DFT results

According to HSE06 hybrid DFT, a vacancy on the Ga sublattice (V_Ga) in Ba2Ga2MgP4 (space group No. 12) (remark: further charges may be stable) has a transition level (+1/−1) above E_v of 0.33 eV, a transition level (+1/−1) below E_c of 0.58 eV, a transition level (−1/−3) above E_v of 0.91 eV and a transition level (−1/−3) below E_c of 0.01 eV.

At the SevenNet-l3i5 (machine-learned potential) level, Cu2GeSeTe3Zn (space group No. 38) (Cm order with 42% unlike pairs) shows a VRH shear modulus G of 18.69 GPa, a VRH-averaged elastic modulus E of 49.99 GPa, a Γ-point frequency of the computational cell's topmost phonon branch of 228.5 cm⁻¹, an energy difference ΔE with respect to the Cm arrangement having 50% dissimilar-atom pairs of 4.037 meV per atom, a Poisson's ratio (Voigt–Reuss–Hill average) of 0.337 and a longitudinal wave velocity of the polycrystalline aggregate of 3.663 km s⁻¹.

According to r²SCAN+rVV10, AuKPaTe4 (space group No. 11) has a K 3p orbital occupancy per atom of 6.0, an E_F-referenced center of mass of the occupied K 3p partial DOS of -14.79 eV, an Au 5d orbital occupancy per atom of 9.7, an E_F-referenced center of mass of the occupied Au 5d partial DOS of -4.80 eV, a Pa 6d orbital occupancy per atom of 2.9 and a Pa 5f orbital occupancy per atom of 1.8.

According to r²SCAN+D3(BJ), C8H10ClN3O (space group No. 2) has a calculated band gap of 3.01 eV.

At the r²SCAN with spin–orbit coupling level, Co3Pt (space group No. 59) shows a spin magnetisation of 1.46 T. Experimentally, Co3Pt (hexagonal, P63/mmc) has a saturation magnetisation of 1.382 T.

At the r²SCAN with spin–orbit coupling level, Sc3Ni8Ag (space group R3m) shows a spin magnetisation of 0.07 T.

At the PET-OMat-S (machine-learned potential) level, Al5N2P3 (space group Imm2) shows an incompressibility of 109 GPa.

At the HSE06 with spin–orbit coupling level, free carriers (electrons) in Cd4Se3Te (space group No. 25) shows a largest ratio of power factor to scattering time at 300 K of 1.3 ×10¹⁰ W/(m K² s), a largest ratio of power factor to scattering time at 600 K of 3.5 ×10¹⁰ W/(m K² s) and a largest ratio of power factor to scattering time at 900 K of 6.3 ×10¹⁰ W/(m K² s).